First-principles data

When AlGaInP3 [Cm] is calculated with GFN1-xTB (tight binding), the unit-cell volume (12 atoms) is 276.8 Å³.
We ran DFT-HSE06 on Au2Al3 [P-3m1] and found that its unit-cell volume (5 atoms) is 88.21 Å³.
We ran DFT-r2SCAN on ordered Mg0.25Cd0.25Zn0.5S [Pmm2] and found that its unit-cell volume (8 atoms) is 173.4 Å³ and its volume per atom is 21.68 Å³.
We ran DFT-r2SCAN on Ti2Ba3O7 [Fmm2] and found that its unit-cell volume is 691.2 Å³ and its number of atoms in the cell is 48.